Interstitial O in Ag2Zr(SeO3)2F2 (Cmce) (in equilibrium with the phases into which the crystal would decompose) was studied in r²SCAN with HSE06 band edges (remark: further charges may be stable), where its defect formation energy at the valence band maximum (q = 0) equals 1.60 eV, its defect formation energy at the valence band maximum (q = -1) equals 4.42 eV and its defect formation energy at the valence band maximum (q = -2) equals 6.16 eV.